Task: estimate the WC result for a Sn_i (q = 0) center in monoclinic AuInSn [Cm] (36-atom supercell).
Answer: density of electronic states g(E) within roughly 0.4 eV on either side of the Fermi level 0.368 states/eV per atom

Task: estimate the r²SCAN+SOC result for trigonal Hf3Ti3C2N4 [P3m1].
Answer: density of electronic states g(E) within roughly 0.4 eV on either side of the Fermi level 0.312 states/eV per atom

Q: What does HSE06 give for a V_Mo (q = 0) center (site 3 of 4) in monoclinic Zr4Mo4CN7 [Pm] (32-atom supercell)?
A: The density of electronic states g(E) within roughly 0.4 eV on either side of the Fermi level is 0.252 states/eV per atom.

Q: What does PBEsol give for a N_C center (site 4 of 5) in rhombohedral Ta3NbC4 [R-3m] (dopant: N, 12.5%)?
A: The density of electronic states g(E) within roughly 0.4 eV on either side of the Fermi level is 0.340 states/eV per atom.

Task: estimate the r²SCAN result for monoclinic RuRhTe4 [P21/c].
Answer: density of electronic states g(E) within roughly 0.4 eV on either side of the Fermi level 0.518 states/eV per atom

Task: estimate the SOGGA11 result for CoSn2 [I4/mcm].
Answer: density of electronic states g(E) within roughly 0.4 eV on either side of the Fermi level 0.545 states/eV per atom

Q: What does WC give for Ti2ZnAl3 [P63/mmc] (on the lattice of Sc2ZnAl3)?
A: The density of electronic states g(E) within roughly 0.4 eV on either side of the Fermi level is 0.737 states/eV per atom.

Q: What does r²SCAN give for hexagonal Ti4GaAlN2 [P-6m2]?
A: The density of electronic states g(E) within roughly 0.4 eV on either side of the Fermi level is 0.420 states/eV per atom.

Q: What does SCAN give for Ru3Ge7 [Im-3m]?
A: The density of electronic states g(E) within roughly 0.4 eV on either side of the Fermi level is 0.434 states/eV per atom.

Task: estimate the PBEsol result for Ga2CrTeO8 [Cmmm] (remark: doubtful: the cell isn't fully relaxed).
Answer: density of electronic states g(E) within roughly 0.4 eV on either side of the Fermi level 0.214 states/eV per atom, spin polarization P close to the Fermi level 58.20 % and maximum local spin moment 1.705 μB

Task: estimate the HSE06 result for orthorhombic Ti3O4 [Fmmm].
Answer: density of electronic states g(E) within roughly 0.4 eV on either side of the Fermi level 0.228 states/eV per atom

Task: estimate the r²SCAN+SOC result for a Sr_La (q = 0) center (site 2 of 3) in orthorhombic SrLa5In6 [Immm] (24-atom supercell).
Answer: density of electronic states g(E) within roughly 0.4 eV on either side of the Fermi level 0.640 states/eV per atom

Q: What does mBEEF give for Sn substituting for Ga in Ta2GaC MAX phase [P63/mmc] (1 in 8)?
A: The density of electronic states g(E) within roughly 0.4 eV on either side of the Fermi level is 0.364 states/eV per atom.

Task: estimate the HSE06 result for a W_Ta center (7-fold site) in orthorhombic Ta3B4 [Immm] (1/15 substitution).
Answer: density of electronic states g(E) within roughly 0.4 eV on either side of the Fermi level 0.242 states/eV per atom

Q: What does AM05 give for trigonal PdNiIn2Bi [P3m1]?
A: The density of electronic states g(E) within roughly 0.4 eV on either side of the Fermi level is 0.498 states/eV per atom.

Q: What does r²SCAN+SOC give for a Pd_Au center (next to 2 Au and 8 Cu) in tetragonal Au5Cu4Al [P4/mmm] (1/20 substitution)?
A: The density of electronic states g(E) within roughly 0.4 eV on either side of the Fermi level is 0.286 states/eV per atom.

Q: What does r²SCAN+SOC give for tetragonal FeMn4 [I4/m]?
A: The density of electronic states g(E) within roughly 0.4 eV on either side of the Fermi level is 0.874 states/eV per atom, the maximum local spin moment is 2.437 μB and the largest magnitude of the atomic orbital moment μ_L is 0.032 μB.

Task: estimate the PBEsol result for monoclinic TiAu2 [P2/m].
Answer: density of electronic states g(E) within roughly 0.4 eV on either side of the Fermi level 0.995 states/eV per atom, spin polarization P close to the Fermi level 19.47 %, highest Γ-point phonon frequency of the simulation cell 226.4 cm⁻¹ and maximum local spin moment 0.884 μB

Q: What does r²SCAN+D3(BJ)-ATM give for a V_Al (q = 0) center in orthorhombic GaAlNAs [P2221] (32-atom supercell)?
A: The density of electronic states g(E) within roughly 0.4 eV on either side of the Fermi level is 0.174 states/eV per atom.

Task: estimate the r²SCAN+rVV10+SOC result for Sb substituting for S in NbMo3SSe7 [P3m1] (1 in 4).
Answer: density of electronic states g(E) within roughly 0.4 eV on either side of the Fermi level 0.284 states/eV per atom

Q: What does r²SCAN give for rhombohedral TaW2Mo3Co7 [R3m]?
A: The density of electronic states g(E) within roughly 0.4 eV on either side of the Fermi level is 1.058 states/eV per atom, the spin polarization P close to the Fermi level is -23.18 % and the maximum local spin moment is 1.825 μB.

Q: What does OFR2 give for a Mo_Fe center (site 2 of 5) in tetragonal MnFe5PdNi3 [P4mm] (dopant: Mo, 20%)?
A: The density of electronic states g(E) within roughly 0.4 eV on either side of the Fermi level is 0.838 states/eV per atom, the spin polarization P close to the Fermi level is -30.92 %, the M_tot per cell is 16.53 μB and the maximum local spin moment is 3.386 μB.

Task: estimate the PBEsol result for orthorhombic ZrTi5O8 [Cmmm].
Answer: density of electronic states g(E) within roughly 0.4 eV on either side of the Fermi level 0.385 states/eV per atom and Ti3O4–Zr3O4 mixing energy (I4/mmm endmembers as reference) 19.18 meV per atom

Q: What does optB88-vdW give for a Ti_Nb center in tetragonal Ta5NbRh2 [P-4m2] (1/4 substitution)?
A: The density of electronic states g(E) within roughly 0.4 eV on either side of the Fermi level is 0.704 states/eV per atom.